Task: estimate the r2SCAN with HSE06 band edges result for substitutional phosphorus on the nitrogen site (P_N) in β-strontium imide (remark: further charges may be stable).
Answer: zero-phonon line (ZPL) for electron capture at q = +4 1.85 eV and classical CC-diagram barrier to nonradiative electron trapping by a defect of charge +4 0.00 eV

Task: estimate the r2SCAN+rVV10 with HSE06 band edges result for interstitial Se in SiSe2 (I-42d) (remark: further charges may be stable).
Answer: zero-phonon line (ZPL) for electron capture at q = +1 2.88 eV, Franck–Condon shift for electron capture at charge +1 0.29 eV, average vibrational quantum for electron capture by a centre of charge +1 29 meV, lower bound on the Huang–Rhys factor S for electron capture in charge state +1 10.1, classical CC-diagram barrier to nonradiative electron trapping by a defect of charge +1 5.74 eV and luminescence band maximum for radiative capture of an electron by the defect with charge +1 2.59 eV

Task: estimate the r2SCAN with HSE06 band edges result for a copper interstitial (Cu_i) in polar orthorhombic zirconium oxide (remark: further charges may be stable).
Answer: zero-phonon line (ZPL) for electron capture at q = +2 3.47 eV, Franck–Condon shift for electron capture at charge +2 1.12 eV, luminescence band maximum for radiative capture of an electron by the defect with charge +2 2.35 eV and spectral width of the emission at T = 300 K (e⁻ capture, initial q = +2) 0.69 eV

Task: estimate the r2SCAN+rVV10 with HSE06 band edges result for Co on Mg's site in MgZnSe2 (Pmn21).
Answer: ZPL position for hole capture by a center of charge -1 2.63 eV, relaxation energy for hole capture in charge state -1 0.24 eV, average phonon energy ⟨ħω⟩ for hole trapping at a defect of charge -1 27 meV, lower bound on the HR factor for hole capture at charge -1 9.0, classical barrier for nonradiative hole capture in charge state -1 5.85 eV and PL peak position for radiative hole capture by the -1 charge state 2.39 eV

Task: estimate the r2SCAN with HSE06 band edges result for substitutional nitrogen on the oxygen site (N_O) in NbO(AsO4) (P4/n) (8g (0.05, 0.7, 0.77)) (remark: further charges may be stable).
Answer: zero-phonon line (ZPL) for electron capture at q = 0 2.60 eV, Franck–Condon shift for electron capture at charge 0 1.19 eV, average vibrational quantum for electron capture by a centre of charge 0 65 meV, lower bound on the Huang–Rhys factor S for electron capture in charge state 0 18.3, classical CC-diagram barrier to nonradiative electron trapping by a defect of charge 0 0.41 eV and luminescence band maximum for radiative capture of an electron by the defect with charge 0 1.40 eV

Task: estimate the r2SCAN with HSE06 band edges result for a missing neodymium atom (V_Nd) in RbNdMo2O8 (Pbcn) (remark: further charges may be stable).
Answer: zero-phonon line (ZPL) for electron capture at q = -2 2.59 eV and average vibrational quantum for electron capture by a centre of charge -2 65 meV

Q: What does r2SCAN with HSE06 band edges give for substitutional fluorine on the oxygen site (F_O) in InTa(PO4)2(SO4) (Cc) (crystallographic site 4a located at 0.49, 0.4, 0.68) (remark: further charges may be stable)?
A: The ZPL position for hole capture by a center of charge 0 is 3.64 eV, the relaxation energy for hole capture in charge state 0 is 1.08 eV, the average phonon energy ⟨ħω⟩ for hole trapping at a defect of charge 0 is 109 meV, the classical barrier for nonradiative hole capture in charge state 0 is 1.51 eV, the PL peak position for radiative hole capture by the 0 charge state is 2.56 eV and the PL FWHM (300 K, hole capture, initial charge 0) is 0.82 eV.

Q: What does r2SCAN with HSE06 band edges give for Cl on O's site in ZrTiO4 (P2/c) (site 4g at 0.24 0.08 0.59) (remark: further charges may be stable)?
A: The ZPL position for hole capture by a center of charge 0 is 4.08 eV, the relaxation energy for hole capture in charge state 0 is 0.72 eV, the average phonon energy ⟨ħω⟩ for hole trapping at a defect of charge 0 is 81 meV, the lower bound on the HR factor for hole capture at charge 0 is 8.8, the classical barrier for nonradiative hole capture in charge state 0 is 3.95 eV and the PL peak position for radiative hole capture by the 0 charge state is 3.36 eV.

Q: What does r2SCAN with HSE06 band edges give for vanadium on the calcium site in calcium pyrovanadate (C2/m)?
A: The zero-phonon line (ZPL) for electron capture at q = +2 is 2.47 eV, the Franck–Condon shift for electron capture at charge +2 is 0.68 eV, the average vibrational quantum for electron capture by a centre of charge +2 is 84 meV, the lower bound on the Huang–Rhys factor S for electron capture in charge state +2 is 8.2, the classical CC-diagram barrier to nonradiative electron trapping by a defect of charge +2 is 1.16 eV and the luminescence band maximum for radiative capture of an electron by the defect with charge +2 is 1.79 eV.

Task: estimate the r2SCAN with HSE06 band edges result for the lead self-interstitial (Pb_i) in lead tetraborate (Pmn2_1) (remark: further charges may be stable).
Answer: ZPL position for hole capture by a center of charge +1 3.59 eV, relaxation energy for hole capture in charge state +1 0.87 eV, average phonon energy ⟨ħω⟩ for hole trapping at a defect of charge +1 75 meV, PL peak position for radiative hole capture by the +1 charge state 2.71 eV and PL FWHM (300 K, hole capture, initial charge +1) 0.64 eV

Q: What does r2SCAN with HSE06 band edges give for Pb on Bi's site in Bi2Ti4O11 (C2/c)?
A: The zero-phonon line (ZPL) for electron capture at q = 0 is 2.81 eV, the Franck–Condon shift for electron capture at charge 0 is 0.66 eV, the average vibrational quantum for electron capture by a centre of charge 0 is 58 meV, the classical CC-diagram barrier to nonradiative electron trapping by a defect of charge 0 is 1.77 eV, the luminescence band maximum for radiative capture of an electron by the defect with charge 0 is 2.16 eV and the spectral width of the emission at T = 300 K (e⁻ capture, initial q = 0) is 0.51 eV.

Task: estimate the r2SCAN with HSE06 band edges result for the oxygen self-interstitial (O_i) in Al4TiO8 (C2/m).
Answer: ZPL position for hole capture by a center of charge -2 2.14 eV, relaxation energy for hole capture in charge state -2 1.23 eV and classical barrier for nonradiative hole capture in charge state -2 0.17 eV

Task: estimate the r2SCAN with HSE06 band edges result for substitutional iridium on the hafnium site (Ir_Hf) in hafnium dioxide (Pca2_1) (remark: further charges may be stable).
Answer: zero-phonon line (ZPL) for electron capture at q = 0 3.46 eV, Franck–Condon shift for electron capture at charge 0 0.92 eV, average vibrational quantum for electron capture by a centre of charge 0 65 meV, lower bound on the Huang–Rhys factor S for electron capture in charge state 0 14.1, classical CC-diagram barrier to nonradiative electron trapping by a defect of charge 0 1.76 eV and luminescence band maximum for radiative capture of an electron by the defect with charge 0 2.54 eV

Task: estimate the r2SCAN+rVV10 with HSE06 band edges result for the oxygen self-interstitial (O_i) in BaBi2O4 (C2/m) (remark: further charges may be stable).
Answer: ZPL position for hole capture by a center of charge -1 1.92 eV, relaxation energy for hole capture in charge state -1 0.90 eV, average phonon energy ⟨ħω⟩ for hole trapping at a defect of charge -1 49 meV, lower bound on the HR factor for hole capture at charge -1 18.1, classical barrier for nonradiative hole capture in charge state -1 0.30 eV and PL peak position for radiative hole capture by the -1 charge state 1.03 eV

Task: estimate the r2SCAN with HSE06 band edges result for a missing magnesium atom (V_Mg) in MgZn2O3 (Imm2) (remark: further charges may be stable).
Answer: zero-phonon line (ZPL) for electron capture at q = -1 1.04 eV, Franck–Condon shift for electron capture at charge -1 0.64 eV, average vibrational quantum for electron capture by a centre of charge -1 52 meV, lower bound on the Huang–Rhys factor S for electron capture in charge state -1 12.3 and classical CC-diagram barrier to nonradiative electron trapping by a defect of charge -1 0.06 eV

Q: What does r2SCAN with HSE06 band edges give for platinum on the tantalum site (Pt_Ta) in Ta2Pt3Se8 (Pbam)?
A: The zero-phonon line (ZPL) for electron capture at q = +1 is 0.65 eV, the Franck–Condon shift for electron capture at charge +1 is 0.26 eV, the average vibrational quantum for electron capture by a centre of charge +1 is 10 meV, the lower bound on the Huang–Rhys factor S for electron capture in charge state +1 is 26.7, the classical CC-diagram barrier to nonradiative electron trapping by a defect of charge +1 is 0.15 eV and the luminescence band maximum for radiative capture of an electron by the defect with charge +1 is 0.39 eV.

Task: estimate the HSE06 result for the aluminum self-interstitial (Al_i) in YAG (yttrium aluminum garnet) (remark: further charges may be stable).
Answer: ZPL position for hole capture by a center of charge +2 5.12 eV, relaxation energy for hole capture in charge state +2 2.15 eV, average phonon energy ⟨ħω⟩ for hole trapping at a defect of charge +2 57 meV, lower bound on the HR factor for hole capture at charge +2 37.8, classical barrier for nonradiative hole capture in charge state +2 1.03 eV and PL peak position for radiative hole capture by the +2 charge state 2.97 eV

Task: estimate the r2SCAN with HSE06 band edges result for substitutional arsenic on the sulfur site (As_S) in AgAlP2S6 (Fdd2) (16b site (0.01, 0.28, 0.84)).
Answer: zero-phonon line (ZPL) for electron capture at q = 0 1.60 eV, Franck–Condon shift for electron capture at charge 0 0.41 eV, average vibrational quantum for electron capture by a centre of charge 0 39 meV, classical CC-diagram barrier to nonradiative electron trapping by a defect of charge 0 0.86 eV, luminescence band maximum for radiative capture of an electron by the defect with charge 0 1.19 eV and spectral width of the emission at T = 300 K (e⁻ capture, initial q = 0) 0.37 eV

Task: estimate the r2SCAN+rVV10 with HSE06 band edges result for substitutional strontium on the silver site (Sr_Ag) in AgCu2TaSe4 (P-42m).
Answer: ZPL position for hole capture by a center of charge 0 1.82 eV, relaxation energy for hole capture in charge state 0 0.12 eV, average phonon energy ⟨ħω⟩ for hole trapping at a defect of charge 0 23 meV, lower bound on the HR factor for hole capture at charge 0 5.2, classical barrier for nonradiative hole capture in charge state 0 6.06 eV and PL peak position for radiative hole capture by the 0 charge state 1.70 eV

Task: estimate the r2SCAN with HSE06 band edges result for the fluorine self-interstitial (F_i) in θ-aluminum trifluoride.
Answer: zero-phonon line (ZPL) for electron capture at q = 0 6.24 eV, Franck–Condon shift for electron capture at charge 0 2.87 eV, luminescence band maximum for radiative capture of an electron by the defect with charge 0 3.37 eV and spectral width of the emission at T = 300 K (e⁻ capture, initial q = 0) 1.13 eV

Q: What does r2SCAN with HSE06 band edges give for Li on Zn's site in ZnGa2GeN4 (I-42m) (remark: further charges may be stable)?
A: The zero-phonon line (ZPL) for electron capture at q = 0 is 2.51 eV, the Franck–Condon shift for electron capture at charge 0 is 0.66 eV, the average vibrational quantum for electron capture by a centre of charge 0 is 56 meV, the lower bound on the Huang–Rhys factor S for electron capture in charge state 0 is 11.9, the classical CC-diagram barrier to nonradiative electron trapping by a defect of charge 0 is 1.29 eV and the luminescence band maximum for radiative capture of an electron by the defect with charge 0 is 1.85 eV.

Task: estimate the r2SCAN with HSE06 band edges result for Cu-site Er in Cu2BeSnSe4 (No. 82) (Wyck. 2a, frac. coords. 0 0 0) (remark: further charges may be stable).
Answer: ZPL position for hole capture by a center of charge 0 0.60 eV, relaxation energy for hole capture in charge state 0 0.29 eV, average phonon energy ⟨ħω⟩ for hole trapping at a defect of charge 0 12 meV, classical barrier for nonradiative hole capture in charge state 0 0.08 eV, PL peak position for radiative hole capture by the 0 charge state 0.31 eV and PL FWHM (300 K, hole capture, initial charge 0) 0.29 eV

Q: What does r2SCAN+rVV10 with HSE06 band edges give for a missing magnesium atom (V_Mg) in MgCdTe2 (P3m1)?
A: The zero-phonon line (ZPL) for electron capture at q = -1 is 1.17 eV, the Franck–Condon shift for electron capture at charge -1 is 0.39 eV, the average vibrational quantum for electron capture by a centre of charge -1 is 20 meV, the lower bound on the Huang–Rhys factor S for electron capture in charge state -1 is 18.9, the classical CC-diagram barrier to nonradiative electron trapping by a defect of charge -1 is 0.40 eV and the luminescence band maximum for radiative capture of an electron by the defect with charge -1 is 0.78 eV.

Q: What does r2SCAN+rVV10 with HSE06 band edges give for substitutional tin on the bismuth site (Sn_Bi) in Ba2BiInS5 (Cmc2_1) (remark: further charges may be stable)?
A: The ZPL position for hole capture by a center of charge -1 is 1.28 eV, the relaxation energy for hole capture in charge state -1 is 0.58 eV, the average phonon energy ⟨ħω⟩ for hole trapping at a defect of charge -1 is 25 meV, the lower bound on the HR factor for hole capture at charge -1 is 22.8, the classical barrier for nonradiative hole capture in charge state -1 is 0.22 eV and the PL peak position for radiative hole capture by the -1 charge state is 0.71 eV.

Task: estimate the r2SCAN with HSE06 band edges result for the scandium self-interstitial (Sc_i) in pretulite (scandium orthophosphate).
Answer: ZPL position for hole capture by a center of charge +2 3.68 eV, relaxation energy for hole capture in charge state +2 0.95 eV, average phonon energy ⟨ħω⟩ for hole trapping at a defect of charge +2 80 meV, classical barrier for nonradiative hole capture in charge state +2 1.95 eV, PL peak position for radiative hole capture by the +2 charge state 2.73 eV and PL FWHM (300 K, hole capture, initial charge +2) 0.68 eV

Task: estimate the r2SCAN with HSE06 band edges result for selenium on the mercury site (Se_Hg) in HgBeSe2 (Pna2_1).
Answer: ZPL position for hole capture by a center of charge -2 1.22 eV, relaxation energy for hole capture in charge state -2 0.48 eV, PL peak position for radiative hole capture by the -2 charge state 0.74 eV and PL FWHM (300 K, hole capture, initial charge -2) 0.38 eV

Task: estimate the r2SCAN with HSE06 band edges result for N on O's site in Ba4B2ON4 (Cmce) (remark: further charges may be stable).
Answer: zero-phonon line (ZPL) for electron capture at q = 0 2.22 eV, Franck–Condon shift for electron capture at charge 0 0.67 eV, average vibrational quantum for electron capture by a centre of charge 0 34 meV, lower bound on the Huang–Rhys factor S for electron capture in charge state 0 19.4, classical CC-diagram barrier to nonradiative electron trapping by a defect of charge 0 0.90 eV and luminescence band maximum for radiative capture of an electron by the defect with charge 0 1.55 eV

Q: What does r2SCAN with HSE06 band edges give for germanium on the lithium site (Ge_Li) in Li2SrGeS4 (I-42m) (remark: further charges may be stable)?
A: The ZPL position for hole capture by a center of charge 0 is 2.53 eV, the relaxation energy for hole capture in charge state 0 is 0.93 eV, the average phonon energy ⟨ħω⟩ for hole trapping at a defect of charge 0 is 20 meV, the lower bound on the HR factor for hole capture at charge 0 is 45.7, the classical barrier for nonradiative hole capture in charge state 0 is 0.68 eV and the PL peak position for radiative hole capture by the 0 charge state is 1.60 eV.

Task: estimate the r2SCAN with HSE06 band edges result for substitutional dysprosium on the yttrium site (Dy_Y) in delafossite YCuO2 (R-3m).
Answer: ZPL position for hole capture by a center of charge -2 3.11 eV, relaxation energy for hole capture in charge state -2 0.77 eV, average phonon energy ⟨ħω⟩ for hole trapping at a defect of charge -2 51 meV, lower bound on the HR factor for hole capture at charge -2 15.0, classical barrier for nonradiative hole capture in charge state -2 1.77 eV and PL peak position for radiative hole capture by the -2 charge state 2.33 eV

Q: What does r2SCAN+rVV10 with HSE06 band edges give for the selenium self-interstitial (Se_i) in Cd2SeS (P3m1)?
A: The zero-phonon line (ZPL) for electron capture at q = +1 is 1.27 eV, the Franck–Condon shift for electron capture at charge +1 is 0.40 eV, the average vibrational quantum for electron capture by a centre of charge +1 is 24 meV, the classical CC-diagram barrier to nonradiative electron trapping by a defect of charge +1 is 0.48 eV, the luminescence band maximum for radiative capture of an electron by the defect with charge +1 is 0.87 eV and the spectral width of the emission at T = 300 K (e⁻ capture, initial q = +1) is 0.35 eV.

Q: What does r2SCAN with HSE06 band edges give for interstitial N in alpha-SrCN2 (Pnma)?
A: The ZPL position for hole capture by a center of charge -1 is 2.66 eV and the relaxation energy for hole capture in charge state -1 is 1.91 eV.

Q: What does DD-RSH-CAM give for Ta on Sr's site in cubic SrTiO3 (Pm-3m) (remark: The perfect crystal gains by a distortion that a defect or a carrier set off in another calculation, so it is probably unstable at 0 K, and these numbers are for the undistorted form)?
A: The ZPL position for hole capture by a center of charge +2 is 3.64 eV, the relaxation energy for hole capture in charge state +2 is 1.19 eV and the PL peak position for radiative hole capture by the +2 charge state is 2.44 eV.